[r2SCAN+rVV10 with HSE06 band edges] Fm-3m NbN(100) on P63mc AlN(10-10) (remark: this method failed a lab check: a barrier's change between two metals on one substrate): Schottky barrier to the conduction band = 2.62 eV, Schottky barrier to the valence band = 3.02 eV
[r2SCAN+rVV10 with HSE06 band edges] Rh(001)/HfO2(110) (polar orthorhombic hafnia type) interface: Schottky barrier to the conduction band = 3.14 eV
[r2SCAN with HSE06 band edges] YSi on CdS(000-1) (remark: this method failed a lab check: a barrier's change between two contacts on one III–V crystal; this method failed a lab check: a barrier's change between two nitrides or other such compounds on Si or Ge): Schottky barrier to the conduction band = 0.377 eV, Schottky barrier to the valence band = 1.79 eV
[r2SCAN with HSE06 band edges] Sb on CdSe(0001) (remark: this method failed a lab check: a barrier's change between two contacts on one III–V crystal; this method failed a lab check: a barrier's change between two nitrides or other such compounds on Si or Ge): Schottky barrier to the conduction band = -0.57 eV, Schottky barrier to the valence band = 1.98 eV